Computed values

Calculations on conduction electrons in trigonal InCu₂YO₄ [P3̄m1] with HSE06 + SOC yield a thermoelectric power at 600 K and a carrier density of 1e+18 cm⁻³ of -518 μV K⁻¹, a thermoelectric power at 600 K and a carrier density of 1e+19 cm⁻³ of -322 μV K⁻¹ and a thermoelectric power at 600 K and a carrier density of 1e+20 cm⁻³ of -139 μV K⁻¹.
With r2SCAN+rVV10, we obtain for triclinic C₁₄H₂₆N₂O₁₂Zn [P1̄] a stiffness matrix element C11 of 22.4 GPa, a stiffness matrix element C12 of 9.2 GPa, a stiffness matrix element C13 of 14.1 GPa, a stiffness matrix element C22 of 36.3 GPa, a stiffness matrix element C23 of 31.2 GPa and a stiffness matrix element C33 of 64.6 GPa.
Calculations on trigonal AuMg₆Li₂ [P3̄m1] with r2SCAN meta-GGA yield a mean Bader charge on lithium atoms of 0.84 e and a mean Bader charge on gold atoms of -3.97 e.
Calculations on monoclinic Ba₃AsP [P2₁/c] with r2SCAN+rVV10 yield a formation energy of -1.26 eV atom⁻¹.
Calculations on orthorhombic Bi₂ZnCaSr [Cmc2₁] with r2SCAN + SOC (remark: The undoped crystal's own electrons and holes change the coefficient by 10 μV/K or more up to 10¹⁹ per cm³ at 300 K, up to 10²⁰ at 600 K and up to 10²⁰ at 900 K, and the second set's often at heavier doping and lower temperature too. Those values, of which some even have their sign reversed, hang on the overlap, and on giving electrons and holes the same relaxation time. r2SCAN can close a real gap. HSE06 gives these bands no gap) yield a σ/τ (undoped, 300 K) of 4.7 ×10¹⁸ per Ω m s, a σ/τ (undoped, 600 K) of 6.3 ×10¹⁸ per Ω m s and a σ/τ (undoped, 900 K) of 8.5 ×10¹⁸ per Ω m s.
Calculations on Ti5Pd5Pt2 [C2/m] with r2SCAN meta-GGA yield a spectral reflectance R(λ) at 450 nm of 54 %, a spectral reflectance R(λ) at 550 nm of 53 %, a spectral reflectance R(λ) at 633 nm of 54 % and a spectral reflectance R(λ) at 650 nm of 53 %.
With r2SCAN+U, we obtain for orthorhombic NiCu₂O₃ [Pmmn] a formation energy of -0.93 eV atom⁻¹.
Calculations on orthorhombic Co₂SeO₃F₂ [Pnma] (at 600 K) with r2SCAN+U yield a median mean free path Λ of thermal energy carriers of 14 nm, a median speed of heat-carrying phonons of 2.8 km s⁻¹ and a median τ_ph (heat carriers) of 4.5 ps.
With r2SCAN meta-GGA, we obtain for tetragonal Ga₂Nb₅As [I4/mcm] a 400–700 nm absorption cross section per volume of a sphere in water in the small-particle limit of 12 μm²/μm³ and a 700–1350 nm absorption cross section per volume of a sphere in water in the small-particle limit of 4.6 μm²/μm³.
With r2SCAN shifted to the HSE06 gap, we obtain for monoclinic SrP₂ [P2₁/c] a computed excess of the optical onset over the energy gap of 0.46 eV, a photon energy hν at the 10 per micron onset of direct absorption of 2.23 eV, an α_dir(589 nm) of 4.6 per μm and a maximum theoretical PV efficiency for a 0.5-micrometer-thick absorber (direct absorption only) of 19.2 %.
With HSE06 hybrid DFT, we obtain for monoclinic C₇H₅MgNO₅ [P2₁/c] a computed electronic band gap of 4.57 eV.
With r2SCAN meta-GGA, we obtain for Sr2GdRuO6 [P21/c] a distance between the nearest ruthenium and oxygen atoms of 1.96 Å, a distance between the nearest gadolinium and oxygen atoms of 2.25 Å and a distance between the nearest strontium and oxygen atoms of 2.53 Å.
With r2SCAN meta-GGA, we obtain for hexagonal Sn₂Al₃AgSc₃ [P6̄2m] (remark: metallic, and in good metals electrons carry most of the heat) a Pugh's ratio B/G of 2.04, a longitudinal speed of sound of 5.23 km s⁻¹, a S-wave velocity V_S of 2.85 km s⁻¹, a mean sound velocity v_m of 3.18 km s⁻¹, a T_Debye of 348 K and a minimum lattice thermal conductivity κ_min of 0.82 W/mK.
With HSE06 hybrid DFT, we obtain for monoclinic tetrafluorobenzene [P2₁/c] a computed electronic band gap of 5.34 eV.
With r2SCAN+rVV10 with HSE06 band edges, we obtain for the point defect Liᵢ in alpha-vanadium pentoxide [Pmmn] (in the growth that favours it most) (remark: further charges may be stable) a defect formation enthalpy with the Fermi energy at midgap of -0.57 eV.
Calculations on tetragonal AlCH [P4/nmm] with r2SCAN+rVV10 yield a ρ_calc of 2.04 g/cm^3, a decomposition energy ΔE_d (compound minus competing phases) of 143 meV/atom and a cohesive energy per atom of 4.69 eV atom⁻¹.
Calculations on triclinic AsP₂O₇ [P1] with r2SCAN meta-GGA (remark: signs depend on the cell's orientation) yield a piezoelectric stress coefficient e11 of 0.75 C/m², a piezoelectric stress coefficient e12 of 0.59 C/m², a piezoelectric stress coefficient e13 of 0.44 C/m², a piezoelectric stress coefficient e14 of -0.14 C/m², a piezoelectric stress coefficient e15 of 0.37 C/m² and a piezoelectric stress coefficient e16 of 0.44 C/m².
With r2SCAN+rVV10, we obtain for monoclinic La₂ICl₅ [Pm] a m_e* along [101] of 25 mₑ and a m_e* (2° from [101̄]) of 39 mₑ.
Calculations on monoclinic SnIn₃ [C2/m] with r2SCAN meta-GGA yield a PDOS(E_F) of indium 5s orbitals per eV per atom of In of 0.13, a PDOS(E_F) of indium 5p orbitals per eV per atom of In of 0.27, a PDOS(E_F) of tin 5s orbitals per eV per atom of Sn of 0.091 and a PDOS(E_F) of tin 5p orbitals per eV per atom of Sn of 0.45.
Calculations on Li4CoAlO6 [C2] with r2SCAN+U yield an avg. Bader vol. (Li) of 2.8 Å³, an avg. Bader vol. (Co) of 6.3 Å³, an avg. Bader vol. (Al) of 3.1 Å³ and an avg. Bader vol. (O) of 12.7 Å³.
Calculations on orthorhombic Ni₃MoO₁₀Te₂ [P2₁2₁2₁] with r2SCAN+U yield an asymptotic Curie temperature of -12 K.
With HSE06 hybrid DFT, we obtain for trigonal IrNaCsCl₆ [P312] a maximum magnitude of the atomic-sphere moment μ(Ir) of 0.61 Bohr magnetons.
With GGA-PBEsol, we obtain for trigonal Mo₃Ta₄Nb₂ [P3̄m1] a density of states within about 0.2 eV of the Fermi energy of 0.872 states/eV per atom.
With r2SCAN meta-GGA, we obtain for tetragonal GaCu₂BSe₄ [I4̄] a bulk modulus B of 81 GPa.
With HSE06+BSE, we obtain for orthorhombic bromosilane [Cmc2₁] a lowest direct exciton binding energy of 1.981 eV, a lowest bright exciton energy of 4.178 eV and a RI at 589 nm (incl. excitons) of 1.816.
Calculations on SrZrPd2 [P4/mmm] (-1% biaxial strain in the (001) plane) with rev-vdW-DF2 yield a lowest Γ-point phonon frequency excluding acoustic modes (imaginary reported as negative) of 68.86 1/cm.
Calculations on MgPd7As2 [I4/mmm] with r2SCAN meta-GGA yield a phonon energy at which the cumulative resistivity at 77 K reaches 50% of its total of 11 meV.
Calculations on monoclinic La₄AsTeSe₂ [P2/m] with r2SCAN+rVV10 yield a barycentre of the filled part of the Se 4p band referenced to the Fermi energy of -4.36 eV.
With PET-MAD-S 1.6 (machine-learned potential), we obtain for RaAs2O6 [P-31m] a lowest Γ-point phonon frequency excluding acoustic modes (imaginary reported as negative) of 87.78 1/cm.
Calculations on tetragonal AuIr₂Mg₄ [I4/mmm] with r2SCAN meta-GGA yield an imaginary dielectric function ε_2 (interband only) at 3 eV of 14 and an imaginary dielectric function ε_2 (interband only) at 5 eV of 4.2.
With r2SCAN with hybrid band edges, we obtain for the a-Ho₂O₃/4H-SiC heterojunction (remark: a learned potential made the glass; this method failed a lab check: barrier for electrons; 4f levels left out) a CBO (barrier for electrons) of -0.491 eV.
Calculations on the point defect V_O in orthorhombic AlGaZnO₄ [Imma] (site 8i at 0.23 0.25 0.02, in the growth that favours it most) with r2SCAN with HSE06 band edges (remark: further charges may be stable) yield a defect formation energy ΔH_D,q (q = +2, E_F = E_V) of -3.82 eV, a defect formation energy ΔH_D,q (q = +1, E_F = E_V) of -0.93 eV and a defect formation energy ΔH_D,q (q = 0, E_F = E_V) of 2.00 eV.